compound & symmetry & theory & result \\
\hline
C14H11LiO4 & P-1 & r2SCAN+rVV10 & elastic stiffness C11 27.2 GPa; elastic stiffness C12 10.2 GPa; elastic stiffness C13 7.7 GPa; elastic stiffness C22 16.1 GPa; elastic stiffness C23 10.2 GPa; elastic stiffness C33 27.0 GPa \\
LaPt$_{5}$Al$_{2}$ & Immm, #71 & DFT-r2SCAN & elastic stiffness C44 53.1 GPa; elastic stiffness C55 94.1 GPa; elastic stiffness C66 50.9 GPa \\
ZnNiTe$_{3}$O$_{8}$ & C2, #5 & r2SCAN+U & elastic stiffness C46 1.6 GPa \\
CuFeO$_{3}$ & R$\bar{3}$, #148 & r2SCAN+U & elastic stiffness C11 336 GPa; elastic stiffness C12 160 GPa; elastic stiffness C13 144 GPa; elastic stiffness C33 312 GPa; elastic stiffness C44 97.6 GPa; elastic stiffness C14 5.4 GPa \\
Ba$_{2}$Pt$_{6}$SiB & R$\bar{3}$m, #166 & DFT-r2SCAN & elastic stiffness C11 139 GPa; elastic stiffness C12 106 GPa; elastic stiffness C13 135 GPa; elastic stiffness C33 180 GPa; elastic stiffness C44 39.6 GPa; elastic stiffness C14 -6.9 GPa \\
SnGe$_{2}$O$_{6}$ & C2/c, #15 & DFT-r2SCAN & elastic stiffness C46 -2.7 GPa \\
C₁₄H₈AgN₃O₃ & P1̄ & r2SCAN+rVV10 & elastic stiffness C11 24.1 GPa; elastic stiffness C12 12.8 GPa; elastic stiffness C13 7.2 GPa; elastic stiffness C22 26.9 GPa; elastic stiffness C23 8.6 GPa; elastic stiffness C33 43.6 GPa \\
SnAs$_{2}$O$_{4}$ & P2$_{1}$/c, #14 & DFT-r2SCAN & elastic stiffness C11 45.3 GPa; elastic stiffness C12 6.1 GPa; elastic stiffness C13 9.0 GPa; elastic stiffness C22 49.1 GPa; elastic stiffness C23 -0.6 GPa; elastic stiffness C33 32.5 GPa \\
Hf$_{2}$CSb & P6$_{3}$/mmc, #194 & DFT-r2SCAN & elastic stiffness C11 199 GPa; elastic stiffness C12 138 GPa; elastic stiffness C13 110 GPa; elastic stiffness C33 270 GPa; elastic stiffness C44 114 GPa \\
BaMg$_{2}$RhIn & P4/mmm, #123 & DFT-r2SCAN & elastic stiffness C11 107 GPa; elastic stiffness C12 20.8 GPa; elastic stiffness C13 11.9 GPa; elastic stiffness C33 163 GPa; elastic stiffness C44 14.0 GPa; elastic stiffness C66 19.7 GPa \\
Ba$_{4}$LaRu$_{3}$O$_{12}$ & C2/m, #12 & DFT-r2SCAN & elastic stiffness C44 32.8 GPa; elastic stiffness C55 29.6 GPa; elastic stiffness C66 30.9 GPa; elastic stiffness C15 15.9 GPa; elastic stiffness C25 -1.0 GPa; elastic stiffness C35 -6.5 GPa \\
LaScPt$_{2}$Sn$_{2}$ & P$\bar{3}$m1, #164 & DFT-r2SCAN & elastic stiffness C11 209 GPa; elastic stiffness C12 124 GPa; elastic stiffness C13 49.5 GPa; elastic stiffness C33 138 GPa; elastic stiffness C44 39.0 GPa; elastic stiffness C14 12.5 GPa \\
BaAg2SnTeS3 & P1 & r2SCAN+rVV10 & elastic stiffness C45 0.6 GPa; elastic stiffness C46 0.3 GPa; elastic stiffness C56 -6.5 GPa \\
TiP3O9 & Cc & r2SCAN+U & elastic stiffness C44 42.6 GPa; elastic stiffness C55 44.4 GPa; elastic stiffness C66 48.3 GPa; elastic stiffness C15 -19.7 GPa; elastic stiffness C25 3.3 GPa; elastic stiffness C35 5.8 GPa \\
LaPd$_{4}$Au & Cmmm, #65 & DFT-r2SCAN & elastic stiffness C44 36.8 GPa; elastic stiffness C55 48.5 GPa; elastic stiffness C66 43.6 GPa \\
C$_{2}$H$_{6}$BiN$_{9}$OS & P$\bar{1}$, #2 & r2SCAN+rVV10 & elastic stiffness C11 51.2 GPa; elastic stiffness C12 22.1 GPa; elastic stiffness C13 12.3 GPa; elastic stiffness C22 38.2 GPa; elastic stiffness C23 16.1 GPa; elastic stiffness C33 37.7 GPa \\
Yb$_{2}$Te$_{4}$O$_{11}$ & C2/c, #15 & DFT-r2SCAN & elastic stiffness C46 -14.0 GPa \\
pyrochlore La$_{2}$Hf$_{2}$O$_{7}$ & - & DFT-r2SCAN & elastic stiffness C11 292 GPa; elastic stiffness C12 117 GPa; elastic stiffness C44 99.9 GPa \\
Sr$_{2}$FeScO$_{5}$ & Cmc2$_{1}$, #36 & r2SCAN+U & elastic stiffness C11 249 GPa; elastic stiffness C12 85.3 GPa; elastic stiffness C13 62.6 GPa; elastic stiffness C22 177 GPa; elastic stiffness C23 68.6 GPa; elastic stiffness C33 155 GPa \\
Ca$_{2}$WO$_{5}$ & C2, #5 & DFT-r2SCAN & elastic stiffness C46 -1.2 GPa \\
SnAsTe$_{3}$ & P2$_{1}$/m, #11 & r2SCAN+rVV10 & elastic stiffness C11 33.9 GPa; elastic stiffness C12 17.8 GPa; elastic stiffness C13 19.7 GPa; elastic stiffness C22 70.9 GPa; elastic stiffness C23 19.7 GPa; elastic stiffness C33 58.7 GPa \\
Mn$_{2}$Ti$_{3}$O$_{8}$ & C2/m, #12 & r2SCAN+U & elastic stiffness C11 226 GPa; elastic stiffness C12 78.3 GPa; elastic stiffness C13 116 GPa; elastic stiffness C22 306 GPa; elastic stiffness C23 128 GPa; elastic stiffness C33 252 GPa \\
LaNi3Cu2 & Cmmm & DFT-r2SCAN & elastic stiffness C11 182 GPa; elastic stiffness C12 104 GPa; elastic stiffness C13 82.9 GPa; elastic stiffness C22 202 GPa; elastic stiffness C23 92.9 GPa; elastic stiffness C33 245 GPa \\
C24H16Cu4N30 & P-1 & r2SCAN+rVV10 & elastic stiffness C24 -0.6 GPa; elastic stiffness C25 0.2 GPa; elastic stiffness C26 -7.6 GPa; elastic stiffness C34 -2.6 GPa; elastic stiffness C35 -0.7 GPa; elastic stiffness C36 -1.6 GPa \\
Bi$_{12}$FeO$_{20}$ & I222, #23 & r2SCAN+U and HSE06 & elastic stiffness C11 116 GPa; elastic stiffness C12 26.7 GPa; elastic stiffness C13 30.6 GPa; elastic stiffness C22 131 GPa; elastic stiffness C23 28.8 GPa; elastic stiffness C33 127 GPa \\
NbCoGe & Pnma, #62 & DFT-r2SCAN & elastic stiffness C44 111 GPa; elastic stiffness C55 115 GPa; elastic stiffness C66 139 GPa \\
CaAl$_{2}$SiN$_{4}$ & Pmn2$_{1}$, #31 & DFT-r2SCAN & elastic stiffness C11 303 GPa; elastic stiffness C12 158 GPa; elastic stiffness C13 115 GPa; elastic stiffness C22 263 GPa; elastic stiffness C23 76.4 GPa; elastic stiffness C33 364 GPa \\
Ca2Al2SiO7 & P-421m & DFT-r2SCAN & elastic stiffness C11 221 GPa; elastic stiffness C12 92.7 GPa; elastic stiffness C13 59.1 GPa; elastic stiffness C33 172 GPa; elastic stiffness C44 43.0 GPa; elastic stiffness C66 83.7 GPa \\
Ba2Pt6GaSb & C2/m & DFT-r2SCAN & elastic stiffness C46 -6.2 GPa \\
Ni$_{4}$Ga$_{3}$Ge & R3, #146 & DFT-r2SCAN & elastic stiffness C15 -3.9 GPa \\
WMo$_{3}$ & Pm$\bar{3}$n, #223 & DFT-r2SCAN & elastic stiffness C11 536 GPa; elastic stiffness C12 150 GPa; elastic stiffness C44 78.7 GPa \\
Ti$_{5}$VRh$_{6}$ & Immm, #71 & DFT-r2SCAN & elastic stiffness C44 83.5 GPa; elastic stiffness C55 127 GPa; elastic stiffness C66 63.2 GPa \\